First-principles data

At the DFT (LDA) level, Zn$_{2}$AcGeSi (I4mm, tetragonal) shows a conventional cell volume (10 atoms) of 192.0 Å³.

At the PET-OMAD-S (machine-learned potential) level, CuPt-ordered GaInAs$_{2}$ shows a conventional cell volume (hexagonal axes) of 306.1 Å³ and a number of formula units Z of 3.

At the DFT (r2SCAN) level, InAuNi$_{2}$Sb (P3m1, trigonal) shows a unit cell volume of 84.94 Å³ and a number of atoms in the cell of 5.

At the DFT (r2SCAN) level, Nd2Ir (Pnnm) shows a volume of the unit cell of 171.1 Å³, a number of formula units Z of 2 and a volume per atom of 28.51 Å³.

At the GFN1-xTB (tight binding) level, 4H-elemental silicon shows a unit cell volume of 176.0 Å³ and a number of atoms in the cell of 8.

At the DFT (r2SCAN) level, Al$_{3}$Au$_{2}$Y$_{2}$ (C2/m, monoclinic) shows a volume of the unit cell of 281.3 Å³ and a number of formula units Z of 2.

According to MACE-MPA-0 (machine-learned potential), Ag2Ga (Cmcm) has a unit cell volume (Z = 4) of 210.8 Å³ and a volume per atom of 17.57 Å³.

At the DFT (r2SCAN) level, Ni$_{3}$PdGeSi$_{3}$ (R3, rhombohedral) shows a unit-cell volume (hexagonal axes, 24 atoms) of 296.4 Å³.

At the DFT (r2SCAN) level, Mg3Cu4P4 (Immm) shows a unit-cell volume (Z = 2) of 320.3 Å³.

At the DFT (r2SCAN) level, Ce9YO20 (P-1) shows a unit cell volume of 400.8 Å³ and a number of atoms in the cell of 30.

At the r²SCAN+U level, VSn$_{2}$MgO$_{6}$ (R-3, rhombohedral) shows a volume of the unit cell (hexagonal axes) of 1524 Å³ and a number of atoms in the cell of 120.

According to DFT (PBEsol), LiKS (P4/nmm, tetragonal) has a unit cell volume (6 atoms) of 125.9 Å³ and a volume per atom of 20.99 Å³.